Q: What does r2SCAN+rVV10 give for triclinic C8H22N8NiO10 (#2)?
A: The gap slope with pressure is 59.1 meV/GPa, the calculated gap slope with log volume is -1.56 eV, the calculated least direct gap slope with log volume is -1.26 eV and the hydrostatic bulk modulus is 26.4 GPa.

Q: What does DFT (r2SCAN) give for AgPdSbO4 (Imma)?
A: The gap slope with pressure is -0.6 meV/GPa, the calculated gap slope with log volume is 0.07 eV, the calculated least direct gap slope with log volume is 0.07 eV and the hydrostatic bulk modulus is 116 GPa.

Task: estimate the r2SCAN+rVV10 result for orthorhombic C4H7ClN2Na2O4S (#74).
Answer: gap slope with pressure -83.8 meV/GPa, calculated gap slope with log volume 2.08 eV, calculated least direct gap slope with log volume 2.08 eV and hydrostatic bulk modulus 24.8 GPa

Task: estimate the DFT (r2SCAN) result for Zr3SnO8 (P-43m).
Answer: gap slope with pressure 20.9 meV/GPa, calculated gap slope with log volume -4.75 eV, calculated least direct gap slope with log volume -5.21 eV and hydrostatic bulk modulus 228 GPa